Simulation summary

At the r2SCAN level, trigonal Na2PtTeO6 (P-31c, trigonal) (600 K) shows a wavenumber below which modes carry 50% of the heat in a polycrystal with 100 nm grains of 83 1/cm and a wavenumber below which modes carry 90% of the heat in a polycrystal with 100 nm grains of 161 1/cm. According to r2SCAN, RbTi2(PO4)3 (R-3c) (at 300 K) has a wavenumber below which modes carry 50% of the heat in a polycrystal with 100 nm grains of 135 1/cm and a wavenumber below which modes carry 90% of the heat in a polycrystal with 100 nm grains of 376 1/cm. According to r2SCAN+rVV10, orthorhombic Ba3SeS2 (Immm, orthorhombic) (600 K) has a wavenumber below which modes carry 50% of the heat in a polycrystal with 100 nm grains of 53 1/cm and a wavenumber below which modes carry 90% of the heat in a polycrystal with 100 nm grains of 98 1/cm. At the r2SCAN level, Cu2ZnSiS4 (Pc) (at 600 K) shows a wavenumber below which modes carry 50% of the heat in a polycrystal with 100 nm grains of 47 1/cm and a wavenumber below which modes carry 90% of the heat in a polycrystal with 100 nm grains of 74 1/cm. At the r2SCAN level, monoclinic Zn2MoO4(TeO3) (P21, monoclinic) (300 K) shows a wavenumber below which modes carry 50% of the heat in a polycrystal with 100 nm grains of 42 1/cm and a wavenumber below which modes carry 90% of the heat in a polycrystal with 100 nm grains of 183 1/cm. According to r2SCAN+rVV10, rhombohedral CdGaSbSe (R3m, rhombohedral) (300 K) has a wavenumber below which modes carry 50% of the heat in a polycrystal with 100 nm grains of 52 1/cm and a wavenumber below which modes carry 90% of the heat in a polycrystal with 100 nm grains of 100 1/cm. According to r2SCAN+rVV10, monoclinic HgCd2Se3 (Cc, monoclinic) (300 K) has a wavenumber below which modes carry 50% of the heat in a polycrystal with 100 nm grains of 39 1/cm and a wavenumber below which modes carry 90% of the heat in a polycrystal with 100 nm grains of 96 1/cm. According to r2SCAN, orthorhombic Tb2S3 (Pnma, orthorhombic) (600 K) has a wavenumber below which modes carry 50% of the heat in a polycrystal with 100 nm grains of 62 1/cm and a wavenumber below which modes carry 90% of the heat in a polycrystal with 100 nm grains of 129 1/cm. At the r2SCAN level, monoclinic Cu2Al2TeS3 (C2, monoclinic) (600 K) shows a wavenumber below which modes carry 50% of the heat in a polycrystal with 100 nm grains of 44 1/cm and a wavenumber below which modes carry 90% of the heat in a polycrystal with 100 nm grains of 82 1/cm. According to r2SCAN+rVV10, Sc3In3ZrSe8 (R-3m) (at 300 K) has a wavenumber below which modes carry 50% of the heat in a polycrystal with 100 nm grains of 65 1/cm and a wavenumber below which modes carry 90% of the heat in a polycrystal with 100 nm grains of 220 1/cm. At the r2SCAN level, Ba2CaTeO6 (Fm-3m) (at 300 K) shows a wavenumber below which modes carry 50% of the heat in a polycrystal with 100 nm grains of 89 1/cm and a wavenumber below which modes carry 90% of the heat in a polycrystal with 100 nm grains of 275 1/cm. According to r2SCAN+U, La7Mo7O30 (R-3) (at 300 K) has a wavenumber below which modes carry 50% of the heat in a polycrystal with 100 nm grains of 53 1/cm and a wavenumber below which modes carry 90% of the heat in a polycrystal with 100 nm grains of 214 1/cm. At the r2SCAN+rVV10 level, tetragonal MnGaAlSe4 (I-4, tetragonal) (300 K) shows a wavenumber below which modes carry 50% of the heat in a polycrystal with 100 nm grains of 49 1/cm and a wavenumber below which modes carry 90% of the heat in a polycrystal with 100 nm grains of 97 1/cm. At the r2SCAN level, cubic RbSm3F10 (Fm-3m, cubic) (300 K) shows a wavenumber below which modes carry 50% of the heat in a polycrystal with 100 nm grains of 48 1/cm and a wavenumber below which modes carry 90% of the heat in a polycrystal with 100 nm grains of 185 1/cm. At the r2SCAN level, orthorhombic CaCuO2 (Cmmm, orthorhombic) (600 K) shows a wavenumber below which modes carry 50% of the heat in a polycrystal with 100 nm grains of 126 1/cm and a wavenumber below which modes carry 90% of the heat in a polycrystal with 100 nm grains of 349 1/cm. At the r2SCAN+rVV10 level, rhombohedral GeSe (R-3m, rhombohedral) (600 K) shows a wavenumber below which modes carry 50% of the heat in a polycrystal with 100 nm grains of 57 1/cm and a wavenumber below which modes carry 90% of the heat in a polycrystal with 100 nm grains of 108 1/cm. At the r2SCAN level, tetragonal BeAl2SiN4 (I-42m, tetragonal) (600 K) shows a wavenumber below which modes carry 50% of the heat in a polycrystal with 100 nm grains of 231 1/cm and a wavenumber below which modes carry 90% of the heat in a polycrystal with 100 nm grains of 442 1/cm. At the r2SCAN level, monoclinic Cr2S3 (P21/m, monoclinic) (600 K) shows a wavenumber below which modes carry 50% of the heat in a polycrystal with 100 nm grains of 91 1/cm and a wavenumber below which modes carry 90% of the heat in a polycrystal with 100 nm grains of 180 1/cm. At the r2SCAN level, Cu2WO5 (C2/m) (at 300 K) shows a wavenumber below which modes carry 50% of the heat in a polycrystal with 100 nm grains of 47 1/cm and a wavenumber below which modes carry 90% of the heat in a polycrystal with 100 nm grains of 269 1/cm. At the r2SCAN+U level, orthorhombic MgFeCrO4 (Imma, orthorhombic) (600 K) shows a wavenumber below which modes carry 50% of the heat in a polycrystal with 100 nm grains of 107 1/cm and a wavenumber below which modes carry 90% of the heat in a polycrystal with 100 nm grains of 288 1/cm. At the r2SCAN+rVV10 level, AuF2 (Cmce) (at 300 K) shows a wavenumber below which modes carry 50% of the heat in a polycrystal with 100 nm grains of 61 1/cm and a wavenumber below which modes carry 90% of the heat in a polycrystal with 100 nm grains of 377 1/cm. At the r2SCAN level, orthorhombic SrLaAl3O7 (Cmm2, orthorhombic) (300 K) shows a wavenumber below which modes carry 50% of the heat in a polycrystal with 100 nm grains of 71 1/cm and a wavenumber below which modes carry 90% of the heat in a polycrystal with 100 nm grains of 404 1/cm. At the r2SCAN level, hexagonal Mg3(BO3)F3 (P63/m, hexagonal) (600 K) shows a wavenumber below which modes carry 50% of the heat in a polycrystal with 100 nm grains of 145 1/cm and a wavenumber below which modes carry 90% of the heat in a polycrystal with 100 nm grains of 330 1/cm. At the r2SCAN+rVV10 level, Sr3GaP3 (Cmce) (at 300 K) shows a wavenumber below which modes carry 50% of the heat in a polycrystal with 100 nm grains of 46 1/cm and a wavenumber below which modes carry 90% of the heat in a polycrystal with 100 nm grains of 106 1/cm. At the r2SCAN+rVV10 level, rhombohedral BiSiSe3 (R-3, rhombohedral) (300 K) shows a wavenumber below which modes carry 50% of the heat in a polycrystal with 100 nm grains of 33 1/cm and a wavenumber below which modes carry 90% of the heat in a polycrystal with 100 nm grains of 89 1/cm. According to r2SCAN+rVV10, orthorhombic Ba3AlSb3 (Cmce, orthorhombic) (600 K) has a wavenumber below which modes carry 50% of the heat in a polycrystal with 100 nm grains of 31 1/cm and a wavenumber below which modes carry 90% of the heat in a polycrystal with 100 nm grains of 73 1/cm. According to r2SCAN, hexagonal SrAs2O6 (P63/mcm, hexagonal) (600 K) has a wavenumber below which modes carry 50% of the heat in a polycrystal with 100 nm grains of 106 1/cm and a wavenumber below which modes carry 90% of the heat in a polycrystal with 100 nm grains of 376 1/cm. At the r2SCAN level, orthorhombic CaB2O4 (Pbcn, orthorhombic) (300 K) shows a wavenumber below which modes carry 90% of the heat in a polycrystal with 100 nm grains of 835 1/cm. At the r2SCAN+rVV10 level, orthorhombic BaCaZnP2 (Cmc21, orthorhombic) (600 K) shows a wavenumber below which modes carry 50% of the heat in a polycrystal with 100 nm grains of 51 1/cm and a wavenumber below which modes carry 90% of the heat in a polycrystal with 100 nm grains of 138 1/cm. According to r2SCAN+U, monoclinic VP2O7 (P21, monoclinic) (600 K) has a wavenumber below which modes carry 50% of the heat in a polycrystal with 100 nm grains of 92 1/cm and a wavenumber below which modes carry 90% of the heat in a polycrystal with 100 nm grains of 391 1/cm. At the r2SCAN level, Cu3MnSe4 (I-42m) (at 300 K) shows a wavenumber below which modes carry 50% of the heat in a polycrystal with 100 nm grains of 39 1/cm and a wavenumber below which modes carry 90% of the heat in a polycrystal with 100 nm grains of 92 1/cm. According to r2SCAN+rVV10, tetragonal BaInGeF (P4/nmm, tetragonal) (300 K) has a wavenumber below which modes carry 50% of the heat in a polycrystal with 100 nm grains of 52 1/cm and a wavenumber below which modes carry 90% of the heat in a polycrystal with 100 nm grains of 111 1/cm.